First-principles data

Crystal  Symmetry  Method  Remark  Result
Au$_{3}$Mn  Pm-3m, no. 221  DFT (PBEsol)  not the ground state  total spin moment 4.33 μB per formula unit
Y4N3Br  P3m1  r²SCAN+rVV10  the magnetic order is undecided  magnetic moment 0.65 μB/formula unit